Simulation summary

## TlLaO₃ in R3̄
a learned potential, harmonic, on a structure that the potential relaxed and DFT didn't results
MLIP ratio of the top to the bottom of the first phonon gap (1 if gapless): 1
zero-point vibrational energy (ZPVE) from a machine-learning interatomic potential: 47.6 meV/atom
vibrational entropy at 298 K from a machine-learning potential: 137.0 J/(mol K)

## FeSi₃ in P2/m
PET-MAD, harmonic, on a structure that the potential relaxed and DFT didn't results
MLIP ratio of the top to the bottom of the first phonon gap (1 if gapless): 1
zero-point vibrational energy (ZPVE) from a machine-learning interatomic potential: 54.6 meV/atom
vibrational entropy at 298 K from a machine-learning potential: 79.6 J/(mol K)

## Ta4Si3 in I4/mcm
PET-MAD, harmonic, on a structure that the potential relaxed and DFT didn't results
MLIP ratio of the top to the bottom of the first phonon gap (1 if gapless): 1.1
zero-point vibrational energy (ZPVE) from a machine-learning interatomic potential: 41.1 meV/atom
vibrational entropy at 298 K from a machine-learning potential: 200.9 J/(mol K)

## B1 zirconium mononitride (ZrN)
a learned potential, harmonic, on a structure that the potential relaxed and DFT didn't results
MLIP ratio of the top to the bottom of the first phonon gap (1 if gapless): 2
zero-point vibrational energy (ZPVE) from a machine-learning interatomic potential: 64.3 meV/atom
vibrational entropy at 298 K from a machine-learning potential: 37.2 J/(mol K)
lab value: standard entropy = 38.89 J/(mol K) (298 K)

## Sn₂WO₄ in Pnc2
PET-MAD, harmonic, on a structure that the potential relaxed and DFT didn't results
MLIP ratio of the top to the bottom of the first phonon gap (1 if gapless): 1
zero-point vibrational energy (ZPVE) from a machine-learning interatomic potential: 52.4 meV/atom
vibrational entropy at 298 K from a machine-learning potential: 193.9 J/(mol K)

## Li₂BaTe₂ in P3̄m1
a learned potential, harmonic, on a structure that the potential relaxed and DFT didn't results
MLIP ratio of the top to the bottom of the first phonon gap (1 if gapless): 1.48
zero-point vibrational energy (ZPVE) from a machine-learning interatomic potential: 29.2 meV/atom
vibrational entropy at 298 K from a machine-learning potential: 188.5 J/(mol K)

## BaSnSb2S6 in C2/c
PET-MAD, harmonic, on a structure that the potential relaxed and DFT didn't results
MLIP ratio of the top to the bottom of the first phonon gap (1 if gapless): 1.18
zero-point vibrational energy (ZPVE) from a machine-learning interatomic potential: 32.5 meV/atom
vibrational entropy at 298 K from a machine-learning potential: 361 J/(mol K)

## Sc₃Pt₈Al₁₉ in P6₃/mmc, element: Sc
a learned potential, harmonic, on a structure that the potential relaxed and DFT didn't results
MLIP ratio of the top to the bottom of the first phonon gap (1 if gapless): 1.08
zero-point vibrational energy (ZPVE) from a machine-learning interatomic potential: 42.2 meV/atom
vibrational entropy at 298 K from a machine-learning potential: 816 J/(mol K)
Sc phonon band center (MLIP): 170 1/cm
one-dimensional root-mean-square displacement of scandium at 298 K (MLIP): 0.090 Å

## Ti2Ru2Si in P-3m1
PET-MAD, harmonic, on a structure that the potential relaxed and DFT didn't results
MLIP ratio of the top to the bottom of the first phonon gap (1 if gapless): 1
zero-point vibrational energy (ZPVE) from a machine-learning interatomic potential: 43.1 meV/atom
vibrational entropy at 298 K from a machine-learning potential: 124.5 J/(mol K)

## Sc₂WN₄ in Pnma
PET-MAD, harmonic, on a structure that the potential relaxed and DFT didn't results
MLIP ratio of the top to the bottom of the first phonon gap (1 if gapless): 1.24
zero-point vibrational energy (ZPVE) from a machine-learning interatomic potential: 74.4 meV/atom
vibrational entropy at 298 K from a machine-learning potential: 121.8 J/(mol K)

## Na₂MgMnF₆ in Pna2₁
a learned potential, harmonic, on a structure that the potential relaxed and DFT didn't results
MLIP ratio of the top to the bottom of the first phonon gap (1 if gapless): 1
zero-point vibrational energy (ZPVE) from a machine-learning interatomic potential: 48.1 meV/atom
vibrational entropy at 298 K from a machine-learning potential: 246 J/(mol K)

## Sc₂IrO₅ in C2/c
PET-OMat, harmonic, on a structure that the potential relaxed and DFT didn't results
MLIP ratio of the top to the bottom of the first phonon gap (1 if gapless): 1
zero-point vibrational energy (ZPVE) from a machine-learning interatomic potential: 64.8 meV/atom
vibrational entropy at 298 K from a machine-learning potential: 151.2 J/(mol K)